Ba3Cu4As4 (barium copper arsenide) [No. 71], (310)-oriented surface / r2SCAN meta-GGA / surface energy γ 0.5 J m-2
CaB2N2H10 [No. 5] / r²SCAN+rVV10 / distance to the convex hull 37 meV atom⁻¹ / energy of cohesion 3.68 eV atom⁻¹ / density 1.38 g/cm3
O71.43Ta28.57 glass, Ta-site W (WTa), mean over sites, Fermi level at the valence band's top, against bcc W and bcc Ta / r2SCAN meta-GGA (remark: the same calculation in HSE06 failed its lab check; a learned potential made the glass) / formation energy in charge state +1 0.50 eV / formation energy in charge state 0 3.53 eV / formation energy in charge state -1 7.07 eV / formation energy in charge state -2 10.84 eV
Rb2Sr2AsSb [P4mm] / DFT (PBEsol) / compression modulus 17 GPa
In2GeS [No. 122] / r²SCAN+rVV10 / compression modulus 54 GPa
CuAuSe4 (copper gold selenide) [No. 11], Se-site N (NSe), site 2e at 0.57 0.25 0.63, in the growth that favours it most / r²SCAN with HSE06 band edges / formation energy at the VBM for charge state 0 3.83 eV / formation energy at the VBM for charge state -1 3.94 eV
KSCN [No. 57] / HSE06 hybrid DFT / optical permittivity ε_opt 2.73 / refractive index 1.65 / birefringence δ 0.217 / sub-bandgap reflectance 0.060 / electronic polarisability 7.31 Å³ per formula unit [lab value: refractive index = 1.66 (at 589 nm)]
Li2Ba4Cd3As6 (lithium barium cadmium arsenide) [No. 63] / r²SCAN+rVV10 / density of states effective mass for electrons 0.93 m0 / N_c at 300 K 2.3e+19 cm⁻³ / splitting between the lowest and second-lowest conduction bands 0.00 eV / m_h* 0.52 m0 / hole DOS mass m_dh 1.1 m0 / effective DOS N_v (T = 300 K) 2.9e+19 cm⁻³
RbNa2SbO4 [No. 121] / r²SCAN+D3(BJ) / E_form -1.8 eV atom⁻¹
GdAgW2O8 (gadolinium silver tungsten oxide) [No. 12] / r2SCAN meta-GGA / cell volume per atom 13 Å³ per atom
ScInS3 [R3c], carriers: holes, per-atom: 0.1 / r2SCAN meta-GGA / superconducting T_c at 0.1 holes/atom (r2SCAN) 3.0 K / superconducting T_c from an anisotropic r2SCAN calculation at a hole concentration of 0.1 per atom 3.3 K / e-ph coupling parameter for 0.1 doped holes per atom using the r²SCAN functional 0.59 / r2SCAN ω_ln for hole doping of 0.1 per atom 13.5 meV
Rb3NaRu2O8 (rubidium sodium ruthenium oxide) [No. 164] / HSE06 hybrid DFT / theoretical E_gap 2.6 eV